First-principles data

We ran MACE-MPA-0 (machine-learned potential) on rhombohedral TiBiRu2O6 (R3) and found that its unit-cell volume (hexagonal axes) is 355.3 Å³ and its number of formula units Z is 3.